Calculated properties

According to PBEsol+DMFT, trigonal ZrTi<sub>2</sub>Te<sub>6</sub> (P-31m, no. 162) has an electronic heat capacity coefficient of 9.630 mJ/(mol K²). At the PBEsol+DMFT level, orthorhombic HfTaNbC<sub>2</sub> (Imm2, no. 44) (ε<sub>biax</sub> = -2% in the (001) plane) shows an electronic heat capacity coefficient of 3.395 mJ/(mol K²). According to PBEsol+DMFT, tetragonal Ba<sub>2</sub>Nb<sub>5</sub>O<sub>9</sub> (P4/mmm, no. 123) (ε<sub>biax</sub> = +0.75% in the (100) plane) has an electronic heat capacity coefficient of 9.20 mJ/(mol K²). At the PBEsol+DMFT level, orthorhombic TaWCo<sub>6</sub> (Pmm2, no. 25) (ε<sub>biax</sub> = -2% in the (001) plane) shows an electronic heat capacity coefficient of 43.792 mJ/(mol K²). At the PBEsol+DMFT level, Ti4CrMoCo2 (P4/mmm) (1 + 1 superlattice) shows an electronic heat capacity coefficient of 23.408 mJ/(mol K²). At the PBEsol+DMFT level, rhombohedral V<sub>2</sub>Ta<sub>3</sub>Nb<sub>2</sub>C<sub>7</sub> (R3m, no. 160) shows an electronic heat capacity coefficient of 14.76 mJ/(mol K²). According to PBEsol+DMFT, cubic IrNi (Pm-3m, no. 221) has an electronic heat capacity coefficient of 5.564 mJ/(mol K²). According to PBEsol+DMFT, orthorhombic Fe<sub>2</sub>Mn<sub>5</sub> (Immm, no. 71) has an electronic heat capacity coefficient of 50.512 mJ/(mol K²).